DFT results

Task: estimate the r2SCAN result for Y5Rh2Ir in Pbam.
Answer: energy above hull (E_hull) 51 meV atom⁻¹, cohesive energy (E_coh) 5.54 eV atom⁻¹, electronic density of states at the Fermi level N(EF) 0.49 per eV per atom, unenhanced Sommerfeld coefficient γ 9.28 mJ/(mol K²), mass density 7.23 g/cm^3 and formation energy E_f calculated with spin–orbit coupling (SOC) -0.708 eV atom⁻¹

Task: estimate the r2SCAN result for SrAuIn6 in P4/mmm.
Answer: energy above hull (E_hull) 10 meV atom⁻¹, cohesive energy (E_coh) 2.81 eV atom⁻¹, electronic density of states at the Fermi level N(EF) 0.32 per eV per atom, unenhanced Sommerfeld coefficient γ 6.00 mJ/(mol K²), mass density 7.50 g/cm^3 and formation energy E_f calculated with spin–orbit coupling (SOC) -0.371 eV atom⁻¹

Q: What does r2SCAN give for orthorhombic Mg₅PtAu₆ in Immm, no. 71?
A: The energy above hull (E_hull) is 47 meV atom⁻¹, the cohesive energy (E_coh) is 3.45 eV atom⁻¹, the electronic density of states at the Fermi level N(EF) is 0.26 per eV per atom, the unenhanced Sommerfeld coefficient γ is 7.4 mJ/(mol K²), the mass density is 12.15 g/cm^3 and the formation energy E_f calculated with spin–orbit coupling (SOC) is -0.552 eV atom⁻¹.

Q: What does r2SCAN give for tetragonal ordered Hf₂.₅Zr₀.₅Ru₂ in P4/mmm, no. 123?
A: The energy above hull (E_hull) is 23 meV atom⁻¹, the cohesive energy (E_coh) is 6.94 eV atom⁻¹, the electronic density of states at the Fermi level N(EF) is 0.38 per eV per atom, the unenhanced Sommerfeld coefficient γ is 4.45 mJ/(mol K²), the mass density is 12.84 g/cm^3 and the formation energy E_f calculated with spin–orbit coupling (SOC) is -0.682 eV atom⁻¹.